Simulation summary

At the r²SCAN level, MgTi2O2(PO4)2 (P21/c) shows a ρ_calc of 3.27 g/cm³, an E_hull (compound itself excluded from the hull) of -12 meV/atom and an atomisation energy per atom of 6.01 eV atom⁻¹.